GeSi<sub>5</sub> [P2/c] was studied in PET-MAD-S 1.6 (machine-learned potential), where its volume of the conventional unit cell equals 246.7 Å³, its number of atoms in the cell equals 12 and its volume per atom equals 20.56 Å³.
Within r2SCAN, Pd<sub>2</sub>Co<sub>13</sub> [P-1] is found to have a unit cell volume of 171.5 Å³ and a number of atoms in the cell of 15.
Within r2SCAN+U, Li<sub>2</sub>Ni<sub>3</sub>IrO<sub>8</sub> [C2/m] is found to have a cell volume (Z = 2) of 283.1 Å³.
Within HSE06+D3, HfBr2 [P63/mmc] is found to have a volume of the unit cell of 137.4 Å³, a number of formula units Z of 2 and a volume per atom of 22.90 Å³.
NbPd4Cu [C2/m] was studied in r2SCAN, where its cell volume equals 177.1 Å³ and its number of formula units Z equals 2.
Au<sub>4</sub>AgIn<sub>2</sub>Sn [Pmm2] was studied in PBEsol, where its cell volume V equals 159.4 Å³ and its number of formula units Z equals 1.
Within PBE+D3(BJ), Zn<sub>2</sub>Cl<sub>3</sub>Br [P3m1] is found to have a unit cell volume (6 atoms) of 133.6 Å³.
Within HSE06, AgZnGaTe3 [Cm] is found to have a unit-cell volume (Z = 2) of 363.6 Å³.
La2NiIrSi2 [Imm2] was studied in PBEsol, where its volume of the conventional unit cell (12 atoms) equals 245.0 Å³.
Within r2SCAN, SrCdSi [P-6m2] is found to have a cell volume V of 81.22 Å³ and a number of formula units Z of 1.
tetragonal HfO<sub>2</sub> was studied in PBE, where its unit cell volume (6 atoms) equals 68.26 Å³ and its volume per atom equals 11.38 Å³.
AlI3 [P21/c] was studied in r2SCAN, where its volume of the conventional unit cell equals 725.8 Å³, its number of atoms in the cell equals 16 and its volume per atom equals 45.36 Å³.
Pb [Fm-3m] was studied in PBE, where its unit-cell volume (4 atoms) equals 128.1 Å³ and its volume per atom equals 32.03 Å³.
LuZr<sub>3</sub>In<sub>2</sub> [P-3m1] was studied in LDA, where its conventional cell volume (6 atoms) equals 130.4 Å³ and its volume per atom equals 21.73 Å³.
ZrPtGe [Pnma] was studied in PBEsol, where its unit cell volume equals 201.4 Å³ and its number of formula units Z equals 4.
Within PET-OMat-S (machine-learned potential), In<sub>2</sub>VCl<sub>5</sub>Br [I4mm] is found to have a volume of the conventional unit cell (18 atoms) of 526.0 Å³.
GaAl<sub>4</sub>BSb<sub>6</sub> [P3m1] was studied in PET-OMAD-S (machine-learned potential), where its unit cell volume equals 325.0 Å³ and its number of atoms in the cell equals 12.
Within revTPSS, SnPbSSe [P3m1] is found to have a unit cell volume (Z = 1) of 109.7 Å³.
Ti<sub>4</sub>ZrSe<sub>10</sub> [P-3m1] was studied in rev-vdW-DF2, where its cell volume equals 331.4 Å³ and its number of formula units Z equals 1.
Within LDA, CsRbCl<sub>2</sub> [P-3m1] is found to have a cell volume V (4 atoms) of 140.2 Å³.
Sc6HfZrCu4 [I4/mmm] was studied in PBEsol, where its cell volume (24 atoms) equals 443.1 Å³ and its volume per atom equals 18.46 Å³.
GaAl3N4 [I-42m] was studied in PBEsol, where its cell volume V equals 171.1 Å³ and its number of atoms in the cell equals 16.
CaFeRhP<sub>2</sub> [C2] was studied in PET-OMat-S (machine-learned potential), where its volume of the unit cell (30 atoms) equals 458.8 Å³.
211 MAX phase Nb<sub>2</sub>AlC was studied in RPBE, where its unit cell volume equals 119.2 Å³ and its number of formula units Z equals 2.